Formula	Space group	Theory	Result
C3H9SBr	P21/m	r2SCAN+rVV10	nearest-neighbour C–H distance 1.09 angstrom; nearest-neighbour C–S distance 1.79 angstrom; nearest-neighbour H–Br distance 2.78 angstrom
LiAg2Bi3Se6	C2/m, No. 12	r2SCAN+rVV10	nearest-neighbour Li–Se distance 2.81 angstrom; nearest-neighbour Ag–Se distance 2.84 angstrom; nearest-neighbour Bi–Se distance 2.90 angstrom
Sc4SnO	C2/c, No. 15	r2SCAN	nearest-neighbour Sc–O distance 2.21 angstrom; nearest-neighbour Sc–Sn distance 3.00 angstrom
AlTeS3	P2_1/c, No. 14	r2SCAN+rVV10	nearest-neighbour Al–S distance 2.20 angstrom; nearest-neighbour Te–S distance 2.38 angstrom
SnAs2Te4	Cmcm, No. 63	r2SCAN+rVV10	nearest-neighbour As–Te distance 2.75 angstrom; nearest-neighbour Sn–Te distance 2.89 angstrom
Mn2Co2Pd2GaAl	P-4m2, No. 115	r2SCAN	nearest-neighbour Mn–Pd distance 2.57 angstrom; nearest-neighbour Pd–Al distance 2.57 angstrom; nearest-neighbour Co–Ga distance 2.58 angstrom; nearest-neighbour Mn–Co distance 2.58 angstrom
Ca3Ce2PuP6	C2/m, No. 12	r2SCAN	nearest-neighbour Pu–P distance 2.81 angstrom; nearest-neighbour Ce–P distance 2.84 angstrom; nearest-neighbour Ca–P distance 2.97 angstrom
C9H11FN2O3	P-1	r2SCAN+rVV10	nearest-neighbour H–N distance 1.03 angstrom; nearest-neighbour C–H distance 1.08 angstrom; nearest-neighbour C–O distance 1.21 angstrom; nearest-neighbour C–F distance 1.34 angstrom; nearest-neighbour C–N distance 1.38 angstrom
CeThIr2P2	P-3m1, No. 164	r2SCAN	nearest-neighbour Ir–P distance 2.39 angstrom; nearest-neighbour Ce–P distance 3.02 angstrom; nearest-neighbour Th–Ir distance 3.05 angstrom
Ho2CuGe4O12	P-1, No. 2	r2SCAN	nearest-neighbour Ge–O distance 1.73 angstrom; nearest-neighbour Cu–O distance 1.95 angstrom; nearest-neighbour Ho–O distance 2.23 angstrom
ZnAl2Se2S2	Pm, No. 6	r2SCAN	nearest-neighbour Al–S distance 2.17 angstrom; nearest-neighbour Zn–S distance 2.32 angstrom; nearest-neighbour Al–Se distance 2.41 angstrom
K2Ni2ZrS4	P-1, No. 2	r2SCAN	nearest-neighbour Ni–S distance 2.25 angstrom; nearest-neighbour Zr–S distance 2.58 angstrom; nearest-neighbour K–S distance 3.13 angstrom
SrAu2Si2	P4/nmm, No. 129	r2SCAN	nearest-neighbour Au–Si distance 2.51 angstrom; nearest-neighbour Sr–Si distance 3.34 angstrom
CaLa4Y2	R-3m, No. 166	r2SCAN	nearest-neighbour La–Y distance 3.65 angstrom; smallest calcium–calcium separation d_min 3.76 angstrom
Mn3FeO8	R-3m, No. 166	r2SCAN+U+rVV10	nearest-neighbour Fe–O distance 1.89 angstrom; nearest-neighbour Mn–O distance 1.90 angstrom
CaNiCu	Cm	r2SCAN	smallest nickel–nickel separation d_min 2.35 angstrom; nearest-neighbour Ni–Cu distance 2.38 angstrom; smallest copper–copper separation d_min 2.41 angstrom; nearest-neighbour Ca–Ni distance 2.91 angstrom; nearest-neighbour Ca–Cu distance 2.93 angstrom
Ca3Hg	Pnma, No. 62	r2SCAN	nearest-neighbour Ca–Hg distance 3.12 angstrom
C4H6DyFO6	C2/m, No. 12	r2SCAN+rVV10	nearest-neighbour H–O distance 0.98 angstrom; nearest-neighbour H–C distance 1.09 angstrom; nearest-neighbour C–O distance 1.25 angstrom; nearest-neighbour Dy–F distance 2.22 angstrom
rock-salt cerium nitride	-	r2SCAN	nearest-neighbour Ce–N distance 2.54 angstrom
AuTe2I	Pmma, No. 51	r2SCAN+rVV10	nearest-neighbour Au–Te distance 2.70 angstrom; nearest-neighbour Au–I distance 3.37 angstrom
La2Rh3Zn	R-3m	r2SCAN	nearest-neighbour Rh–Zn distance 2.59 angstrom; nearest-neighbour La–Rh distance 2.89 angstrom
BaBiO3 (barium bismuthate)	R-3, No. 148	r2SCAN	nearest-neighbour Bi–O distance 2.25 angstrom; nearest-neighbour Ba–O distance 2.61 angstrom
Sb5Se5S2	C2/m, No. 12	r2SCAN+rVV10	nearest-neighbour Sb–S distance 2.61 angstrom; nearest-neighbour Sb–Se distance 2.66 angstrom
Ba2AgSn	P2_1/m, No. 11	r2SCAN	nearest-neighbour Ag–Sn distance 2.95 angstrom; nearest-neighbour Ba–Ag distance 3.40 angstrom
Na2CuP2O7	C2/c	r2SCAN+U	nearest-neighbour P–O distance 1.50 angstrom; nearest-neighbour Cu–O distance 1.91 angstrom; nearest-neighbour Na–O distance 2.30 angstrom
Rb2Tm2PuS6	C2/m, No. 12	r2SCAN+rVV10	nearest-neighbour Pu–S distance 2.69 angstrom; nearest-neighbour Tm–S distance 2.70 angstrom; nearest-neighbour Rb–S distance 3.32 angstrom
La2MgPt3Zn4	P-4m2, No. 115	r2SCAN	nearest-neighbour Pt–Zn distance 2.60 angstrom; nearest-neighbour Mg–Zn distance 2.63 angstrom; nearest-neighbour La–Pt distance 3.12 angstrom
YRh2Si2	P4/nmm, No. 129	r2SCAN	nearest-neighbour Rh–Si distance 2.37 angstrom; nearest-neighbour Y–Rh distance 3.11 angstrom
LaYMg6	P-6m2, No. 187	r2SCAN	smallest magnesium–magnesium separation d_min 3.23 angstrom; nearest-neighbour Y–Mg distance 3.30 angstrom; nearest-neighbour La–Mg distance 3.33 angstrom
C18H16AuCl2N2P	P-1	r2SCAN+rVV10	nearest-neighbour N–H distance 1.03 angstrom; nearest-neighbour H–C distance 1.08 angstrom; nearest-neighbour N–C distance 1.33 angstrom; smallest carbon–carbon separation d_min 1.38 angstrom; nearest-neighbour C–Cl distance 1.74 angstrom; nearest-neighbour C–P distance 1.80 angstrom
Li3Y2PuS6	C2/m	r2SCAN	nearest-neighbour Li–S distance 2.69 angstrom; nearest-neighbour Y–S distance 2.74 angstrom; nearest-neighbour Pu–S distance 2.78 angstrom
LiCaAlN2	P2_1/c, No. 14	r2SCAN	nearest-neighbour Al–N distance 1.91 angstrom; nearest-neighbour Li–N distance 2.04 angstrom; nearest-neighbour Ca–N distance 2.40 angstrom